Sc4CoPd3 (space group P4/mmm) | r2SCAN meta-GGA | bulk modulus: 115 GPa
Pd3Si (space group Pm-3m) | HISS | bulk modulus: 198 GPa
Bi6Rh2Ni (space group Pnnm) | r2SCAN meta-GGA | bulk modulus: 87 GPa
Ti4SiC2 (space group Cmcm) | r2SCAN meta-GGA | bulk modulus: 189 GPa
PrVO3 (space group P21/c) | r2SCAN+U | bulk modulus: 183 GPa
Cd2Hg4Se3S3 (space group P1) | Stillinger-Weber (force field) | bulk modulus: 58 GPa
CdI2-type VCl2 (space group P-3m1) | r2SCAN+U+rVV10 | bulk modulus: 25 GPa [measured: bulk modulus = 22.5 GPa]
Sc4H11F (space group Cm) | PET-MAD-S 1.6 (machine-learned potential) | bulk modulus: 84 GPa
Cu4B4TeSSe6 (space group P1) | PET-OMAD-S (machine-learned potential) | bulk modulus: 95 GPa
Mg2RuH6 (space group Fm-3m) | r2SCAN meta-GGA | bulk modulus: 81 GPa
NbLaSr2O6 (space group P21/c) | r2SCAN meta-GGA | bulk modulus: 132 GPa
TaSc2AsO8 (space group Cmmm) | HSE06 hybrid DFT | bulk modulus: 209 GPa
ScTe4 (space group P4/mcc) | r2SCAN+rVV10 | bulk modulus: 30 GPa
Sc3Zr3RhTe2 (space group P-62m) | r2SCAN meta-GGA | bulk modulus: 96 GPa
AlB3PNAs2 (space group Cm) | PET-MAD-S 1.6 (machine-learned potential) | bulk modulus: 141 GPa
UK2O4 (space group I4/mmm) | r2SCAN meta-GGA | bulk modulus: 67 GPa